## Ca₅Mg (space group P4/mmm, #123)
PET-OMat-S (machine-learned potential) results
unit cell volume (Z = 1): 232.0 Å³

## ordered AlAs₀.₅Sb₀.₅ (space group P3m1, #156)
PBE+D4 results
unit-cell volume: 103.8 Å³
number of atoms in the cell: 4
volume per atom: 25.96 Å³

## Sr₂AgN (space group R-3m, #166)
r2SCAN+rVV10 results
unit cell volume (hexagonal axes): 293.9 Å³
number of atoms in the cell: 12

## KNbBr₆ (space group F-43m, #216)
r2SCAN+rVV10 results
cell volume: 1105 Å³
number of formula units Z: 4

## BaHfS3 (space group Pnma)
PET-OMAD-S (machine-learned potential) results
unit cell volume: 478.1 Å³
number of formula units Z: 4

## Cd6SSe5 (space group C2/m)
GGA-PBE results
unit cell volume (24 atoms): 558.0 Å³

## Te₂Se (space group C2, #5)
r2SCAN+D3 results
unit cell volume: 188.9 Å³
number of formula units Z: 2

## CoNi₂Cu (space group P4/mmm, #123)
GGA-PBEsol results
volume of the unit cell: 42.40 Å³
number of atoms in the cell: 4